Calculated properties

orthorhombic LuInGa₂O₆ (space group Pbca) was studied in DFT-r2SCAN, where its magnetic moment equals 0.0 μ_B/atom.
Within r²SCAN+U, Mg14CoMnO16 (space group P4/mmm) is found to have a magnetic moment of 0.0 μ_B/atom.